With v2-sregTM, we obtain for Cr4SiC2P (space group P-6m2, no. 187) (cell parameters taken from Nb4SiC2P) a density of states within about 0.2 eV of the Fermi level of 0.554 states/eV per atom, a spin polarisation near the Fermi level of 34.90 % and a largest spin moment on one atom of 2.699 μB.

With LDA+U+SOC, we obtain for PrNiB2 (space group Amm2, no. 38) (cell parameters taken from PrNiC2) a density of states within about 0.2 eV of the Fermi level of 0.866 states/eV per atom, a largest spin moment on one atom of 1.797 μB and a largest orbital moment on one atom, in size of 2.734 μB.

With OFR2, we obtain for the WRu2Al (110) surface (space group P4/mmm, no. 123) (d_slab = 8.4 Å) a density of states within about 0.2 eV of the Fermi level of 0.808 states/eV per atom.

With MS2, we obtain for ordered Sn0.25Si0.25Ge0.5 (space group P3m1, no. 156) (at 1.5 GPa) a density of states within about 0.2 eV of the Fermi level of 0.046 states/eV per atom.

With HSE06, we obtain for Ca2Co3Au (space group R-3m, no. 166) a density of states within about 0.2 eV of the Fermi level of 0.214 states/eV per atom, a spin polarisation near the Fermi level of 16.03 %, a shear modulus (Hill average) of 26.24 GPa, a Young's modulus (Hill average) of 69.46 GPa, an elastic constant C11 of 129.2 GPa and an elastic constant C12 of 41.64 GPa.

With BEEF-vdW, we obtain for Fe2CoNi4 (space group I4/mmm, no. 139) a density of states within about 0.2 eV of the Fermi level of 1.231 states/eV per atom, a spin polarisation near the Fermi level of -73.11 % and a largest spin moment on one atom of 2.615 μB.

With HSE06, we obtain for Ti6O (space group P-31m, no. 162) (uniaxial strain ∥ [0001]: +1%) a density of states within about 0.2 eV of the Fermi level of 0.468 states/eV per atom.

Calculations on the CaVB4 (11-20) surface (space group P6/mmm, no. 191) (d_slab = 6.1 Å) with PBEsol yield a density of states within about 0.2 eV of the Fermi level of 0.406 states/eV per atom.

With WC, we obtain for MnCo2In (space group Fm-3m, no. 225) a density of states within about 0.2 eV of the Fermi level of 0.996 states/eV per atom, a mean Fermi velocity of 1.893 10⁵ m/s, a spin polarisation near the Fermi level of 10.11 % and a largest spin moment on one atom of 2.994 μB.

With PBEsol, we obtain for Pt2AuZn3 (space group P4/mmm) a density of states within about 0.2 eV of the Fermi level of 0.262 states/eV per atom, a shear modulus (Hill average) of 51.41 GPa, a Young's modulus (Hill average) of 140.5 GPa, an elastic constant C11 of 266.4 GPa, an elastic constant C12 of 121.7 GPa and an elastic constant C13 of 153.4 GPa.

Calculations on Ca2PdAu3In2 (space group P3m1) (at 2 GPa) with r²SCAN yield a density of states within about 0.2 eV of the Fermi level of 0.450 states/eV per atom.

Calculations on Rh2Pt7 (space group Fmmm, no. 69) with PBEsol yield a density of states within about 0.2 eV of the Fermi level of 1.888 states/eV per atom, a shear modulus (Hill average) of 90.78 GPa, a Young's modulus (Hill average) of 246.6 GPa, a Poisson's ratio (Hill average) of 0.358, a longitudinal speed of sound in a polycrystal of 4.562 km/s and a transverse speed of sound in a polycrystal of 2.145 km/s.

Calculations on niobium monocarbide (NbC) (space group P-6m2, no. 187) (uniaxial strain ∥ [0001]: +1.6%) with PBEsol+SOC yield a density of states within about 0.2 eV of the Fermi level of 0.845 states/eV per atom and a mean Fermi velocity of 3.576 10⁵ m/s.

Calculations on ZrSi2-type hafnium disilicide with r²SCAN yield a density of states within about 0.2 eV of the Fermi level of 0.232 states/eV per atom.

With PBEsol, we obtain for PdSn4 (space group Ccce) a density of states within about 0.2 eV of the Fermi level of 0.331 states/eV per atom.

Calculations on Lu2Ru3Pt (space group R-3m) with WC yield a density of states within about 0.2 eV of the Fermi level of 0.749 states/eV per atom.

Calculations on NpNi2Ge2 (space group I4/mmm) with HSE06 (remark: not the ground state) yield a density of states within about 0.2 eV of the Fermi level of 0.495 states/eV per atom, a spin polarisation near the Fermi level of -16.63 % and a largest spin moment on one atom of 3.269 μB.

As measured, unstrained MnPd2In (cubic, Fm-3m) has an ordered moment of 4.3 μB (for Mn, 4.2 K). With r2SCAN+SOC, we obtain for Heusler MnPd2In (under biaxial strain of -1.5% in the (001) plane) a density of states within about 0.2 eV of the Fermi level of 0.424 states/eV per atom, a largest spin moment on one atom of 4.181 μB and a largest orbital moment on one atom, in size of 0.009 μB.

Calculations on Zr3CO (space group R-3, no. 148) (cell parameters taken from Zr3NO) with MS0 yield a density of states within about 0.2 eV of the Fermi level of 0.399 states/eV per atom.

Calculations on Hf2Ru (space group P-3m1, no. 164) with MS1 yield a density of states within about 0.2 eV of the Fermi level of 1.189 states/eV per atom.

Calculations on Al3Sc2Au2Zn (space group P-4m2, no. 115) with HSE06 yield a density of states within about 0.2 eV of the Fermi level of 0.302 states/eV per atom.

Calculations on ZrCu5Sb (space group P4/mmm) with r²SCAN yield a density of states within about 0.2 eV of the Fermi level of 0.577 states/eV per atom.

Calculations on Sn3Se4Te2 (space group P-6m2, no. 187) with r2SCAN+D3(BJ) (remark: doubtful) yield a density of states within about 0.2 eV of the Fermi level of 0.414 states/eV per atom.

With PBEsol, we obtain for Mn2CoIn (space group F-43m) (remark: not the ground state) a density of states within about 0.2 eV of the Fermi level of 0.919 states/eV per atom, a mean Fermi velocity of 2.580 10⁵ m/s, a spin polarisation near the Fermi level of -41.95 % and a largest spin moment on one atom of 3.365 μB.

With HSEsol, we obtain for La4RuNi3 (space group Pmm2) (remark: doubtful: it relaxed to a cell whose proportions differ from the given one's by over 8%) a density of states within about 0.2 eV of the Fermi level of 0.565 states/eV per atom.

Calculations on RhPd3 (space group I4/mmm, no. 139) with PBEsol (remark: doubtful: two programs disagree under PBEsol) yield a density of states within about 0.2 eV of the Fermi level of 1.845 states/eV per atom, a largest spin moment on one atom of 0.541 μB, a Drude plasma energy (mean over directions) of 6.102 eV and a Drude plasma energy (in the basal plane) of 6.485 eV.

Calculations on CaPb3 (space group Pm-3m, no. 221) with HSE06 (remark: doubtful) yield a density of states within about 0.2 eV of the Fermi level of 0.339 states/eV per atom and a mean Fermi velocity of 5.908 10⁵ m/s.

With LDA, we obtain for the Ag3ZnIn8 (111) surface (space group Pm-3m, no. 221) (d_slab = 11.3 Å) (remark: doubtful) a density of states within about 0.2 eV of the Fermi level of 0.432 states/eV per atom.

With HSE06, we obtain for BaIn2AgZn (space group I4mm, no. 107) a density of states within about 0.2 eV of the Fermi level of 0.448 states/eV per atom.

With r2SCAN+D3(BJ), we obtain for orthorhombic Ti3Sn a density of states within about 0.2 eV of the Fermi level of 0.860 states/eV per atom.

Calculations on the La6Sn3O2 (101) surface (space group I4/mmm, no. 139) (d_slab = 9.5 Å) with BEEF-vdW yield a density of states within about 0.2 eV of the Fermi level of 0.956 states/eV per atom.

Calculations on the ZrTa2Al4 (101) surface (space group I4/mmm, no. 139) (d_slab = 12.6 Å) with r²SCAN yield a density of states within about 0.2 eV of the Fermi level of 0.500 states/eV per atom.